{"formula": "trigonal strontium calcium oxide Sr₂CaO₃", "sg": "P3̄m1", "case": "electrons in the conduction band", "xc": "HSE06+SOC", "highest power factor over relaxation time (300 K) [×10¹⁰ W/(m K² s)]": 11, "highest power factor over relaxation time (600 K) [×10¹⁰ W/(m K² s)]": 30, "highest power factor over relaxation time (900 K) [×10¹⁰ W/(m K² s)]": 53}
{"formula": "tetragonal Ga₂GeTe", "sg": "I4̄2d", "case": "positive charge carriers (holes)", "xc": "HSE06+SOC", "highest power factor over relaxation time (with a coefficient of at least 100 microvolt per K, 300 K) [×10¹⁰ W/(m K² s)]": 4.9, "highest power factor over relaxation time (with a coefficient of at least 100 microvolt per K, 600 K) [×10¹⁰ W/(m K² s)]": 20, "highest power factor over relaxation time (with a coefficient of at least 100 microvolt per K, 900 K) [×10¹⁰ W/(m K² s)]": 45}
{"formula": "trigonal calcium indium sulfide Ca₂In₂S₅", "sg": "P3̄m1", "case": "electrons in the conduction band", "xc": "r²SCAN+SOC", "highest power factor over relaxation time (300 K) [×10¹⁰ W/(m K² s)]": 2.1, "highest power factor over relaxation time (600 K) [×10¹⁰ W/(m K² s)]": 5.5, "highest power factor over relaxation time (900 K) [×10¹⁰ W/(m K² s)]": 8.7}
{"formula": "monoclinic barium phosphide BaP₃", "sg": "P2₁/c", "case": "positive charge carriers (holes)", "xc": "r²SCAN+SOC", "highest power factor over relaxation time (300 K) [×10¹⁰ W/(m K² s)]": 21, "highest power factor over relaxation time (600 K) [×10¹⁰ W/(m K² s)]": 33, "highest power factor over relaxation time (900 K) [×10¹⁰ W/(m K² s)]": 37}